Computed values

r2SCAN run on Hf2ZrPd2 (P4/mbm) finished: resistivity times mean free path along worst axis = 25.8 ×10⁻¹⁶ Ω m²
r2SCAN run on HZO (Pc), Ga substituting for Hf paired with La substituting for Zr (Ga(Hf)–La(Zr)), atomically ordered alloy (remark: the host may rearrange around Ga_Hf–La_Zr(0)) finished: metastable transition level above valence band (0/-1) = 0.75 eV